DFT results

tetradymite (Bi14Te13S8), evaluated at temperature T = 300 K
functional: r2SCAN+rVV10
lattice heat conductivity: 1.2 W m-1 K-1
lattice thermal conductivity κ_pure of isotopically pure material: 1.2 W m-1 K-1
polycrystalline lattice thermal conductivity (100 nm grain size): 0.77 W m-1 K-1
phonon thermal diffusivity: 0.92 mm²/s
volumetric heat capacity at constant volume: 1.27 MJ/(m³ K)
specific-heat-weighted anharmonic phonon linewidth in percent of frequency: 4.0

RuCo4AlSi4 (space group #38)
functional: GGA-PBEsol
total magnetic moment per atom: 0.2 Bohr magnetons per atom

Tl4SClF (space group #11)
functional: r2SCAN+rVV10
average Bader volume per Tl atom: 30.0 Å3
average Bader volume per S atom: 29.5 Å3
average Bader volume per Cl atom: 30.5 Å3
average Bader volume per F atom: 14.5 Å3

W2Se3S (space group P-6m2)
functional: r²SCAN
powder d_eff: 5.81 pm/V
largest nonlinear optical coefficient d with fundamental and second harmonic polarised in the same direction: 8.41 pm/V
Miller δ: 0.005 pm/V

BaSrAu2P2 (space group P-3m1), on the lattice of BaSrAg2P2
functional: PET-OMAD-S (machine-learned potential)
lowest optical phonon frequency at Γ (imaginary shown as negative): 57.68 1/cm

YTaB4 (space group #191)
functional: r²SCAN
real part of the dielectric function at 633 nm: 1.5
imaginary part of the dielectric constant at a wavelength of 633 nm: 22

Ra3Si6O9N4 (space group #143)
functional: r²SCAN
me* in the ab plane: 0.40 m_0
c-axis electron effective mass: 0.36 m_0

VAu3 (space group #139)
functional: optPBE-vdW
remark: not the ground state
E_f: 0.0 eV atom⁻¹

C9H20N4 (space group #36)
functional: r2SCAN+rVV10
E_f: -0.1 eV atom⁻¹

Cd3ZnO4 (space group #31), (010) surface plane, O-terminated, with CdZnO beneath, from the bulk band edges
functional: HSE
E_vac − E_CBM: 5.5 eV

Ge5Si (space group #157), arsenic-on-silicon substitution, with 16.7% arsenic
functional: GFN1-xTB (tight binding)
calculated energy gap between occupied and unoccupied states: 0.000 eV

RbCuC2 (space group #123)
functional: r²SCAN
lowest optical phonon frequency at Γ (imaginary shown as negative): 42.94 1/cm
average electronic part of the relative permittivity: 3.617
directionally averaged long-wavelength refractive index: 1.902
linear birefringence (e-ray index minus o-ray index): 0.731